Computed values

With r2SCAN, we obtain for monoclinic Sr₂Pd₂In₃ [No. 12] an interband ε_2 at 0.5 eV of 64, an interband ε_2 at 0.75 eV of 44, an interband ε_2 at 1 eV of 31, an interband ε_2 at 1.25 eV of 22, an interband ε_2 at 1.5 eV of 19 and an interband ε_2 at 2 eV of 13.